Simulation summary

Within r²SCAN, benitoite-type TlGe₃TaO₉ (at 300 K) is found to have a frequency below which heat is carried in 100 nm grains (50%) of 124 cm-1 and a frequency below which heat is carried in 100 nm grains (90%) of 311 cm-1.
RbLiHfS₃ (space group No. 63) (at 300 K) was studied in r²SCAN, where its frequency below which heat is carried in 100 nm grains (50%) equals 60 cm-1 and its frequency below which heat is carried in 100 nm grains (90%) equals 188 cm-1.